Simulation summary

TaNbGe (space group Fmmm) by r²SCAN => states at the Fermi level 0.63 per eV per atom